{"compound": "rhombohedral Al2 Hf1 O6 Sr1", "space_group": "R32, rhombohedral", "method": "r2SCAN meta-GGA", "unit-cell volume (hexagonal axes, Z = 3) [Å³]": 304.7}